DFT results

Within r2SCAN with HSE06 band edges, a vacancy on the O sublattice (V_O) in Ag2GaAlO4 (P-3m1) (2d position (1/3, 2/3, 0.08), host decomposition products as chemical reservoirs) (remark: further charges may be stable) is found to have a formation energy at the VBM for charge state +2 of 0.87 eV, a formation energy at the VBM for charge state +1 of 1.90 eV and a formation energy at the VBM for charge state 0 of 3.25 eV.